Computed values

KRb2BiF6 (space group R3) | r2SCAN+D3(BJ) (remark: doubtful: it includes the strain energy of another functional's geometry) | alloy formation enthalpy from the R3 parent compounds Rb3BiF6 and K3BiF6: 3.809 meV/atom